Computed values

When brizziite (sodium antimonate) is calculated with HSE06 hybrid DFT, the magnetic moment per formula unit is 0.00 μB.
We ran HSE06 hybrid DFT on CaFe2O4-type magnesium aluminum oxide and found that its magnetic moment per formula unit is 0.00 μB.
When trigonal Ba₅Cr₅O₁₄ in P-3m1 is calculated with r²SCAN+U, the magnetic moment per formula unit is 0.00 μB.
When orthorhombic NiCrF₅ in Immm is calculated with r²SCAN+U, the magnetic moment per formula unit is 0.00 μB.
When monoclinic CrCl in C2/m is calculated with r²SCAN+rVV10, the magnetic moment per formula unit is 0.00 μB.
When triclinic PbFe₇(SO₄)₈(OH)₇·H₂O in P1 is calculated with r²SCAN+U+rVV10, the magnetic moment per formula unit is 5.00 μB.
When MoNi2Pt2 in C2/m is calculated with r2SCAN meta-GGA, the magnetic moment per formula unit is 0.00 μB.
We ran r2SCAN meta-GGA on trigonal Ti₄CrSn₃ in P-31m and found that its magnetic moment per formula unit is 0.83 μB.
When orthorhombic KCo₂Se₂ in Pnma is calculated with r²SCAN+rVV10, the magnetic moment per formula unit is 0.2 μB.
We ran r²SCAN+rVV10 on orthorhombic Cs₂NiI₄ in Cmcm and found that its magnetic moment per formula unit is 0.00 μB.
When orthorhombic Ba₂PdH₄ in Pnma is calculated with r²SCAN+rVV10, the magnetic moment per formula unit is 0.00 μB.
We ran r2SCAN meta-GGA on aragonite-type lanthanum borate and found that its magnetic moment per formula unit is 0.00 μB.
We ran r2SCAN meta-GGA on rhombohedral arsenic trihydride in R3m and found that its magnetic moment per formula unit is 0.00 μB.
We ran r²SCANh on monoclinic Ag₇RhP₈N₁₆ in P2 (remark: the magnetic order is undecided) and found that its magnetic moment per formula unit is 0.00 μB.
When monoclinic SiI₂Cl in C2/m is calculated with r2SCAN meta-GGA, the magnetic moment per formula unit is 0.00 μB.
When Ba3FeTa2O9 in C2/m is calculated with PBE+U (remark: other calculations of this phase find no net moment), the magnetic moment per formula unit is 4.00 μB.
We ran r2SCAN meta-GGA on trigonal CaZnO₂ in P3m1 and found that its magnetic moment per formula unit is 0.00 μB.
When rhombohedral Y₂CrN in R-3m is calculated with DFT (PBEsol) (remark: another spin order may be lower), the magnetic moment per formula unit is 3.26 μB.
We ran DFT (PBE) on RhReO2Cl4 in C2/m and found that its magnetic moment per formula unit is 0.00 μB.
When Dy2O3 in Ia-3 is calculated with SCAN (remark: 4f moments left out), the magnetic moment per formula unit is 0.00 μB.
We ran r2SCAN meta-GGA on orthorhombic Hf₇Ti₅Sb₄As₂ in Immm and found that its magnetic moment per formula unit is 0.00 μB.
We ran r²SCAN+rVV10 on CuSe6F2 in P-1 and found that its magnetic moment per formula unit is 0.00 μB.
We ran DFT (PBEsol) on TiMoCN in P-3m1 (remark: another spin order may be lower) and found that its magnetic moment per formula unit is 0.77 μB.
We ran r2SCAN meta-GGA on hexagonal MnPt₃ in P6₃/mmc and found that its magnetic moment per formula unit is 4.82 μB.